| crystal | space group | method | remark | result |
|---|---|---|---|---|
| LiY2Zn8In | Pmmm, #47 | vdW-DF-C09 | - | unit cell volume (12 atoms) 208.0 Å³ |
| LaFeMoC2 | I-4m2, #119 | r²SCAN | - | volume of the unit cell (10 atoms) 137.1 Å³ |
| antiperovskite La3AlN | - | LDA | - | conventional cell volume 124.2 Å³; number of atoms in the cell 5 |
| CdTl4Sb4Te | R3m | optB88-vdW | - | unit-cell volume (hexagonal axes, 30 atoms) 1182 Å³; volume per atom 39.39 Å³ |
| Mg2Sn3O8 | C2/m, #12 | r²SCAN | - | unit-cell volume 323.3 Å³; number of atoms in the cell 26 |
| BaSrFe2N6 | Fm-3m, #225 | r²SCAN | doubtful | unit cell volume (40 atoms) 491.8 Å³ |
| GeBiTe3 | P-31m, #162 | PET-MAD-S 1.6+D3(BJ) (machine-learned potential) | - | unit-cell volume (10 atoms) 332.7 Å³ |
| BaSrZr2O6 | I-42m, #121 | PET-OMAD-S (machine-learned potential) | - | cell volume 282.9 Å³; number of formula units Z 2; volume per atom 14.14 Å³ |
| BaIrCuZn | R3m, #160 | PBEsol+U | - | volume of the conventional unit cell (hexagonal axes, 12 atoms) 265.6 Å³ |
| YSc2Pd3 | P4/mmm, #123 | PBEsol | - | cell volume V 110.8 Å³; number of formula units Z 1; volume per atom 18.46 Å³ |
| L10 PdAu | P4/mmm, #123 | PBEsol | - | unit cell volume (2 atoms) 31.41 Å³ |
| V3Ni5B12 | Pm, #6 | r²SCAN | - | cell volume (20 atoms) 156.8 Å³ |
| K2TeO4 | I-42m | SCAN+rVV10 | - | volume of the conventional unit cell (14 atoms) 355.7 Å³ |
| BaCaSn | P-62m, #189 | r²SCAN | - | cell volume (9 atoms) 344.3 Å³ |
| Zr5MnIn3 | P63/mcm | r²SCAN | - | volume of the unit cell 393.3 Å³; number of atoms in the cell 18; volume per atom 21.85 Å³ |
| CrF2 | P4_2/mnm, #136 | PBE | not the ground state | unit-cell volume (Z = 2) 77.11 Å³ |